Calculated properties

DFT (r2SCAN) gives La3Pd4Si4 (space group #71) an RMS Fermi velocity vF,rms of 3.63 10⁵ m/s.
DFT (r2SCAN) predicts that ReGa3 (space group #62) has an RMS Fermi velocity vF,rms of 3.20 10⁵ m/s.
DFT (r2SCAN) gives NaWO3 (space group #204) an RMS Fermi velocity vF,rms of 8.12 10⁵ m/s.
DFT (r2SCAN) predicts that Th3Cd2C (space group #47) has an RMS Fermi velocity vF,rms of 3.40 10⁵ m/s.